{"formula": "Li2Cu2NpSe4", "sg": "No. 12", "xc": "r²SCAN shifted to the HSE06 gap", "zero-frequency electronic refractive index": 2.78, "electronic part of the relative permittivity (εel)": 7.71, "refractive index at 589 nm": 3.31, "optical anisotropy Δn in the long-wavelength limit": 0.393, "optical anisotropy Δn (589 nm)": 0.844, "E_onset (direct absorption, α = 1/μm) [eV]": 1.40}
{"formula": "RuAu2Zn5", "sg": "I4/mmm", "xc": "r²SCAN", "formation energy [eV per atom]": -0.17}